Computed values

K4H3F (100) (space group #139) (8.2 Å film) was studied in HSE, where its conduction band minimum below the vacuum level equals 0.64 eV. Within r²SCAN, niobium dioxide (110) (space group #88) (terminated by O over O and Nb, from the bulk band edges) is found to have a conduction band minimum below the vacuum level of 3.93 eV. SrBiBS4 (110) (space group #12) (11.2 Å film) was studied in WC, where its conduction band minimum below the vacuum level equals 3.44 eV. Mg2ZnO3 (100) (space group #36) (9.8 Å film) was studied in GGA-PBEsol, where its conduction band minimum below the vacuum level equals 2.99 eV. Within vdW-DF3-opt1, CdHg4Te5 (100) (space group #44) (9.2 Å film) (remark: doubtful: the cells may differ in a second way, such as a distortion that only some of them made, so their differences needn't come from the stated change) is found to have a conduction band minimum below the vacuum level of 4.40 eV. The (01-12) surface of Ba4HfO6 (space group R-3c) (ending in O over Ba and HfO, from the bulk band edges) was studied in r²SCAN, where its conduction band minimum below the vacuum level equals 1.05 eV. Within LDA, Pb incorporated on the Sn sublattice (next to 4 S and 2 Se) in a sheet of HfSn2S3Se3 (25% Pb) is found to have a conduction band minimum below the vacuum level of 6.14 eV. hafnium trisulfide (10-1) (space group #11) (terminated by S over 2 S, from the bulk band edges) was studied in r2SCAN+rVV10, where its conduction band minimum below the vacuum level equals 4.55 eV. CaYCuSe3 (001) (space group #63) (terminated by half a plane of CaCuSe over Se, from the bulk band edges) was studied in r²SCAN, where its conduction band minimum below the vacuum level equals 3.88 eV. Within r²SCAN, Sr2Ga2S5 (001) (space group #61) (terminated by S over Sr, from the bulk band edges) is found to have a conduction band minimum below the vacuum level of 1.97 eV. Within r2SCAN+rVV10, Rb3Nb2Br9 (10-11) (space group #194) (terminated by Br over Rb, from the bulk band edges) is found to have a conduction band minimum below the vacuum level of 3.89 eV. CdZnS2 (001) (space group #122) (terminated by Zn (out of CdZn) over 2 S, from the bulk band edges) was studied in r²SCAN, where its conduction band minimum below the vacuum level equals 4.03 eV. Within HSE, Ba2AuSb (110) (space group #225) (14.3 Å film) is found to have a conduction band minimum below the vacuum level of 2.43 eV. Within HSE, lutetium tantalate (101) (space group #88) (terminated by O over Lu, from the bulk band edges) is found to have a conduction band minimum below the vacuum level of 0.66 eV. ZnBe2S3 (132) (space group #43) (terminated by ZnBe2S3 over ZnBe2S3, from the bulk band edges) was studied in r²SCAN, where its conduction band minimum below the vacuum level equals 3.01 eV. Within GGA-PBEsol, Ba2SrSb2 (11-20) (space group #164) (8.6 Å film) is found to have a conduction band minimum below the vacuum level of 2.64 eV. The (102) surface of Cu4CdZnSn2S8 (space group P-42m) (ending in Cu2CdSnS4 over S, from the bulk band edges) was studied in HSE, where its conduction band minimum below the vacuum level equals 4.75 eV. Within r²SCAN, barium metavanadate (010) (space group #12) (terminated by BaV2O6 over BaV2O6, from the bulk band edges) is found to have a conduction band minimum below the vacuum level of 3.77 eV. Within HSE, CaCuSb (11-20) (space group #194) (8.8 Å film) (remark: doubtful: this k-mesh is coarse for a metal) is found to have a conduction band minimum below the vacuum level of 2.86 eV. Within r²SCAN, SnB4S7 (010) (space group #31) (terminated by Sn over B2S2, from the bulk band edges) is found to have a conduction band minimum below the vacuum level of 2.37 eV. Within HSE, the (01-12) surface of KFe3(SeO4)2(OH)6 (space group R-3m) (ending in O over 3 O, from the bulk band edges) is found to have a conduction band minimum below the vacuum level of 5.25 eV. Within HSE, LiSrN (100) (space group #131) (terminated by half a plane of Sr2N over Li2N, from the bulk band edges) is found to have a conduction band minimum below the vacuum level of 1.05 eV. Within r²SCAN, AuAlS2 (101) (space group #84) (12.5 Å film) is found to have a conduction band minimum below the vacuum level of 3.59 eV. Within r²SCAN, the (11-20) surface of LiSr3SbO6 (space group R-3c) (ending in 2 Sr over 2 O, from the bulk band edges) is found to have a conduction band minimum below the vacuum level of -0.16 eV. Within HSE, Ag2Al2SeS3 (110) (space group #5) (terminated by S over Al, from the bulk band edges) is found to have a conduction band minimum below the vacuum level of 3.91 eV. CuBe2GaSe4 (110) (space group #121) (terminated by Be2Se2 over CuGaSe2, from the bulk band edges) was studied in HSE, where its conduction band minimum below the vacuum level equals 3.29 eV. Within HSE, the (10-1) surface of CaBi2O4 (space group C2/m) (ending in O over O and Bi, from the bulk band edges) is found to have a conduction band minimum below the vacuum level of 3.87 eV. A sheet of LiSnBr3 was studied in HSE, where its conduction band minimum below the vacuum level equals 3.38 eV. The (110) surface of Ga2SiS (space group I-42d) (9.8 Å film) was studied in r²SCAN, where its conduction band minimum below the vacuum level equals 4.24 eV. alpha-germanium(IV) nitride (0001) (terminated by 3 N over Ge3N, from the bulk band edges) was studied in HSE, where its conduction band minimum below the vacuum level equals 3.82 eV. Within HSE06+D3, an ultrathin sheet of ScBiTe3 (space group #160) (2 layers) (remark: doubtful) is found to have a conduction band minimum below the vacuum level of 5.70 eV. Within HSE, FeAsSe (010) (space group #14) (5.8 Å film) is found to have a conduction band minimum below the vacuum level of 4.31 eV.